Computed values

Calculations on InSc2YN4 [I4/mmm] with DFT-r2SCAN yield a cell parameter a of 4.673 angstrom, a c lattice constant of 9.267 angstrom, a calculated density of 5.737 g/cm3 and an average nearest-neighbor distance ⟨dNN⟩ of 2.314 angstrom.
With DFT-r2SCAN, we obtain for In3MgSr2 [Cm] a cell parameter a of 11.84 angstrom, a b-axis length of 5.054 angstrom, a c lattice constant of 8.183 angstrom, a calculated density of 5.003 g/cm3, an average nearest-neighbor distance ⟨dNN⟩ of 3.124 angstrom and a β (conventional cell) of 132.5 degrees.
With DFT-PBEsol, we obtain for WFe2Ni [I-4m2] a cell parameter a of 3.612 angstrom and a c lattice constant of 7.125 angstrom.
Calculations on Ni4Co3Fe [Immm] with DFT-r2SCAN yield a cell parameter a of 3.485 angstrom, a b-axis length of 3.558 angstrom, a c lattice constant of 13.90 angstrom, a calculated density of 9.004 g/cm3, an average nearest-neighbor distance ⟨dNN⟩ of 2.450 angstrom and a shortest Co nearest-neighbour distance of 2.451 angstrom.